Calculated properties

When LuS (P63/mmc) is calculated with PBE+D3(BJ), the unit cell volume (4 atoms) is 77.11 Å³.
We ran r²SCAN on orthorhombic Fe3 La2 Sn5 (Pmmm) and found that its unit cell volume is 473.6 Å³ and its number of atoms in the cell is 20.